Calculated properties

Th2CoSi2 [C2/m] was studied in r2SCAN meta-GGA, where its net magnetic moment per formula unit equals 0.00 μB.

Within r2SCAN+U, Sr2NdFeO5 [Ima2] (remark: 4f moments left out) is found to have a net magnetic moment per formula unit of 0.00 μB.

C3Nb2Zr [I4/mmm] was studied in r2SCAN meta-GGA, where its net magnetic moment per formula unit equals 0.00 μB.

AsCaCs [P4/nmm] was studied in DFT (PBE), where its net magnetic moment per formula unit equals 0.00 μB.

Within r2SCAN meta-GGA, O3TaTl [P4/nmm] is found to have a net magnetic moment per formula unit of 0.00 μB.

Within r2SCAN meta-GGA, InNaO6V2 [C2/c] is found to have a net magnetic moment per formula unit of 0.00 μB.

Within r2SCAN meta-GGA, Al8C7Hf [R3m] is found to have a net magnetic moment per formula unit of 0.00 μB.

Cu3S4Sb [Pmn2_1] was studied in r2SCAN meta-GGA, where its net magnetic moment per formula unit equals 0.00 μB.